1. IrRh2Ni2Al5 (space group P4/mmm): PET-OMat-S (machine-learned potential) unit cell volume (10 atoms) 129.9 Å³
2. Ru2Si3 (space group P6_3/mmc): AM05 cell volume V 145.5 Å³, number of atoms in the cell 10, volume per atom 14.55 Å³
3. Zr6NiTe2 (space group P-62m): r²SCAN unit cell volume 191.2 Å³, number of atoms in the cell 9
4. BaZnSb2 (space group P4/nmm): r2SCAN+rVV10 volume of the conventional unit cell 237.9 Å³, number of atoms in the cell 8